First-principles data

monoclinic Zn3CaO4 in Cm was studied in DFT-r2SCAN, where its isochoric heat capacity (50 K) equals 32.0 J/(mol K), its isochoric heat capacity (100 K) equals 73.6 J/(mol K), its isochoric heat capacity (200 K) equals 132.0 J/(mol K), its isochoric heat capacity (298 K) equals 161.6 J/(mol K), its isochoric heat capacity (600 K) equals 188.8 J/(mol K) and its isochoric heat capacity (1000 K) equals 195.2 J/(mol K).

SrV2F6 in P-31m was studied in r2SCAN+U, where its isochoric heat capacity (50 K) equals 42.3 J/(mol K), its isochoric heat capacity (100 K) equals 98.1 J/(mol K), its isochoric heat capacity (200 K) equals 165.6 J/(mol K), its isochoric heat capacity (298 K) equals 193.5 J/(mol K), its isochoric heat capacity (600 K) equals 216.0 J/(mol K) and its isochoric heat capacity (1000 K) equals 221.4 J/(mol K).

Ga3AlN4 in P-43m was studied in DFT-r2SCAN, where its isochoric heat capacity (50 K) equals 11.2 J/(mol K), its isochoric heat capacity (100 K) equals 44.0 J/(mol K), its isochoric heat capacity (200 K) equals 97.6 J/(mol K), its isochoric heat capacity (298 K) equals 134.4 J/(mol K), its isochoric heat capacity (600 K) equals 178.4 J/(mol K) and its isochoric heat capacity (1000 K) equals 191.2 J/(mol K).

TlSmSe2 in R-3m was studied in r2SCAN+rVV10, where its isochoric heat capacity (50 K) equals 54.0 J/(mol K), its isochoric heat capacity (100 K) equals 82.4 J/(mol K), its isochoric heat capacity (200 K) equals 94.8 J/(mol K), its isochoric heat capacity (298 K) equals 97.6 J/(mol K), its isochoric heat capacity (600 K) equals 99.2 J/(mol K) and its isochoric heat capacity (1000 K) equals 99.6 J/(mol K).

orthorhombic ordered Mg0.5Cd0.5Te in Amm2 was studied in r2SCAN+rVV10, where its isochoric heat capacity (50 K) equals 23.0 J/(mol K), its isochoric heat capacity (100 K) equals 36.8 J/(mol K), its isochoric heat capacity (200 K) equals 45.6 J/(mol K), its isochoric heat capacity (298 K) equals 47.8 J/(mol K), its isochoric heat capacity (600 K) equals 49.4 J/(mol K) and its isochoric heat capacity (1000 K) equals 49.6 J/(mol K).

Rb5SiO4(OH) in C2/m was studied in DFT-r2SCAN, where its isochoric heat capacity (50 K) equals 95 J/(mol K), its isochoric heat capacity (100 K) equals 161 J/(mol K), its isochoric heat capacity (200 K) equals 216 J/(mol K), its isochoric heat capacity (298 K) equals 244 J/(mol K), its isochoric heat capacity (600 K) equals 275 J/(mol K) and its isochoric heat capacity (1000 K) equals 286 J/(mol K).

ZrSe2 in P21/m was studied in DFT-r2SCAN, where its isochoric heat capacity (50 K) equals 23.1 J/(mol K), its isochoric heat capacity (100 K) equals 50.1 J/(mol K), its isochoric heat capacity (200 K) equals 66.9 J/(mol K), its isochoric heat capacity (298 K) equals 71.1 J/(mol K), its isochoric heat capacity (600 K) equals 73.8 J/(mol K) and its isochoric heat capacity (1000 K) equals 74.4 J/(mol K).

Within DFT-r2SCAN, rhombohedral BiBa2SbO6 in R-3 is found to have an isochoric heat capacity (50 K) of 64 J/(mol K), an isochoric heat capacity (100 K) of 122 J/(mol K), an isochoric heat capacity (200 K) of 184 J/(mol K), an isochoric heat capacity (298 K) of 212 J/(mol K), an isochoric heat capacity (600 K) of 238 J/(mol K) and an isochoric heat capacity (1000 K) of 245 J/(mol K).